Calculated properties

Within r²SCAN, lanthanum aluminate (I4/mcm) is found to have a cell volume (20 atoms) of 218.0 Å³ and a volume per atom of 10.90 Å³.
Within r²SCAN, ZnGa2As2 (Cmmm) is found to have a unit-cell volume (Z = 2) of 189.9 Å³.
Within PET-OMAD-S (machine-learned potential), In3B2SbAs4 (Imm2) is found to have a unit-cell volume of 452.1 Å³ and a number of atoms in the cell of 20.
Within r²SCAN, Hg3Te2Br2 (I213) is found to have a unit cell volume of 920.6 Å³ and a number of atoms in the cell of 28.
ZrCrAl6 (P4/mmm) was studied in PET-OMat-S (machine-learned potential), where its unit cell volume (8 atoms) equals 128.3 Å³.
In2Al3GaAs4Sb2 (Cm) was studied in PBE0+SOC, where its cell volume V (24 atoms) equals 640.0 Å³.
Within r²SCAN, CoNiCu (Imm2) is found to have a volume of the conventional unit cell (6 atoms) of 65.52 Å³ and a volume per atom of 10.92 Å³.
V3Pd2 (I4/mmm) was studied in BEEF-vdW, where its cell volume V (10 atoms) equals 143.6 Å³.
cobalt diselenide (Fd-3m) was studied in PET-OMat-S (machine-learned potential), where its unit-cell volume (Z = 16) equals 934.9 Å³.
Within HSE12, Ti6CuGa2 (P-62m) is found to have a cell volume V (Z = 1) of 143.2 Å³.
Cd3Al2S5Se (R3) was studied in r²SCAN, where its unit cell volume (hexagonal axes, Z = 3) equals 820.2 Å³.
InAlPSb (R3m) was studied in HISS, where its cell volume (hexagonal axes) equals 647.5 Å³ and its number of formula units Z equals 6.
Hf2MoTiN2 (Amm2) was studied in r²SCAN, where its unit cell volume equals 164.6 Å³, its number of formula units Z equals 2 and its volume per atom equals 13.72 Å³.
ZrFeCo (Imma) was studied in r²SCAN, where its volume of the conventional unit cell (Z = 4) equals 173.4 Å³.
Within WC, thallium(III) phosphate (I-4) is found to have a unit cell volume (12 atoms) of 194.9 Å³.
Within OFR2, ordered Al0.8Ga0.2As (Imm2) is found to have a unit cell volume of 453.2 Å³ and a number of atoms in the cell of 20.
Within r²SCAN, Zr4RuPd (I422) is found to have a volume of the conventional unit cell (Z = 2) of 242.3 Å³.
Within r²SCAN, InBiSe2 (R-3m) is found to have a volume of the unit cell (hexagonal axes) of 344.2 Å³ and a number of formula units Z of 3.
Within MACE-MPA-0 (machine-learned potential), SrLuPt2Ga2 (P-3m1) is found to have a unit-cell volume (6 atoms) of 131.4 Å³ and a volume per atom of 21.91 Å³.
Zr2GaO (Cm) was studied in PBEsol, where its unit cell volume (8 atoms) equals 124.4 Å³ and its volume per atom equals 15.55 Å³.
Within r²SCAN, TiNb5C2As2 (Amm2) is found to have a unit cell volume (Z = 2) of 292.5 Å³.
Ta4Nb2C3 (P3m1) was studied in PET-OMat-S (machine-learned potential), where its volume of the unit cell equals 126.6 Å³ and its number of formula units Z equals 1.
LiCa2Si (P63/mmc) was studied in r²SCAN, where its unit cell volume (8 atoms) equals 192.1 Å³ and its volume per atom equals 24.01 Å³.
Within WC, Ga4P3As (Pm) is found to have a unit cell volume (8 atoms) of 168.8 Å³.
Within PBEsol, zinc-blende indium antimonide is found to have a unit cell volume of 277.2 Å³ and a number of formula units Z of 4.
Ba2Cu2SbO6 (C2/m) was studied in r²SCAN, where its cell volume V equals 323.0 Å³ and its number of atoms in the cell equals 22.
Ti3TlN (Pm-3m) was studied in r²SCAN, where its unit-cell volume (Z = 1) equals 74.45 Å³.
Within r²SCAN, Zn2SeS (P-4m2) is found to have a cell volume V (4 atoms) of 84.32 Å³ and a volume per atom of 21.08 Å³.
CoIn2 (Fddd) was studied in PBEsol, where its volume of the conventional unit cell equals 847.8 Å³ and its number of formula units Z equals 16.
ScIrS3 (R-3) was studied in r²SCAN, where its unit cell volume (hexagonal axes, Z = 6) equals 557.1 Å³.
Within r²SCAN+U, Ni3TiO5 (R-3m) is found to have a unit cell volume (hexagonal axes, Z = 24) of 2188 Å³.
demicheleite-(I) (BiSI) (Pnma) was studied in PBEsol, where its unit cell volume (Z = 4) equals 358.7 Å³.